Calculated properties

DFT (r2SCAN) gives Ti3P-type Ta₃Si a specific surface energy of the easiest face in its most favourable termination of 2.43 J m-2 and a Si fraction of the lowest-energy surface in top view of 33 %.